{"compound": "Cr2N", "space_group": "P-31m", "method": "vdW-DF3-opt2", "net magnetic moment [μB per atom]": 0.00}
{"compound": "Ta4InSiC2", "space_group": "P-6m2", "method": "r²SCAN", "shear modulus [GPa]": 102, "Young's modulus [GPa]": 262, "Poisson ratio": 0.29, "density [g/cm³]": 12.6, "hydrostatic bulk modulus [GPa]": 204, "universal anisotropy index": 0.92}
{"compound": "TiTaMoRu", "space_group": "F-43m", "method": "r²SCAN", "mean Bader charge (Ti) [e]": 1.34, "mean Bader charge (Ta) [e]": 0.81, "mean Bader charge (Mo) [e]": -0.63, "mean Bader charge (Ru) [e]": -1.52}
{"compound": "AgGa2Al6", "space_group": "C2/c", "method": "r²SCAN", "formation energy [eV per atom]": 0.13}
{"compound": "tetragonal Mo2B", "space_group": "I4/mcm", "system": "+3% biaxial (100) strain at constant perpendicular cell length", "method": "r²SCAN", "density of states within about 0.2 eV of the Fermi level [states/eV per atom]": 0.657, "energy relative to the unstrained cell [meV/atom]": 44.40, "mean in-plane stress, positive in tension [GPa]": 18.27}
{"compound": "AcBr2F", "space_group": "R3m", "method": "r²SCAN+rVV10", "hole mass (in the ab plane) [m_e]": 2.4, "hole mass (along c) [m_e]": 0.54}
{"compound": "Rb2LiZrOF5", "space_group": "I4mm", "method": "GGA-PBEsol", "remark": "doubtful", "hole mass (harmonic mean over directions) [m_e]": 2.682}
{"compound": "TiCoRuAl", "space_group": "F-43m", "method": "r²SCAN", "rms displacement along one axis at 298 K (Ti) [Å]": 0.056, "rms displacement along one axis at 298 K (Co) [Å]": 0.058, "rms displacement along one axis at 298 K (Ru) [Å]": 0.050, "rms displacement along one axis at 298 K (Al) [Å]": 0.062}
{"compound": "Sc2NiPt2Zn", "space_group": "Ibam", "method": "r²SCAN", "computed band gap with spin-orbit coupling [eV]": 0.00}
{"compound": "amorphous Ge–As–Te (24 at.% Ge, 36 at.% As and 40 at.% Te)", "method": "r²SCAN with HSE06's shift", "remark": "a learned potential made the glass", "refractive index at 1550 nm": 4.202}
{"compound": "Ca4Au", "space_group": "Pm-3m", "method": "r²SCAN", "nearest neighbours (Ca–Au) [Å]": 2.90, "nearest neighbours (Ca–Ca) [Å]": 4.10}
{"compound": "NaCeCl4", "space_group": "P-1", "method": "r²SCAN+U", "magnetisation [T]": 0.071}
{"compound": "RbCu3TeSe", "space_group": "P3m1", "method": "rev-vdW-DF2", "hole mass (harmonic mean over directions) [m_e]": 0.535}
{"compound": "La2Cu3GaSn4", "space_group": "P-4m2", "method": "r²SCAN", "states at the Fermi level per eV per atom of its element (Sn 5p)": 0.23}
{"compound": "PdPtGe", "space_group": "P-62m", "method": "r²SCAN", "formation energy [eV per atom]": -0.50}
{"compound": "La2ZrIr3Ge4", "space_group": "P-4m2", "method": "r²SCAN", "electrons per atom (filled shells, Ir 5d)": 8.1, "band centre from the Fermi level (filled shells, Ir 5d) [eV]": -2.79, "electrons per atom (filled shells, Ge 4s)": 1.4, "band centre from the Fermi level (filled shells, Ge 4s) [eV]": -9.05, "electrons per atom (filled shells, Ge 4p)": 2.8, "band centre from the Fermi level (filled shells, Ge 4p) [eV]": -3.36}